Calculated properties

formula	symmetry	theory	remark	result
TaLaBa2As5	P2_1/m	r2SCAN	-	total spin moment 0.00 μB per formula unit
MgS	Cm	r2SCAN	-	magnetic moment per formula unit 0.00 μB
V3S5Se	P3m1	r2SCAN+D3(BJ)-ATM	another spin order may be lower	net magnetic moment 2.91 μB/formula unit
Ag2Ba3	I4/mmm	r2SCAN	-	total magnetic moment 0.00 μB/formula unit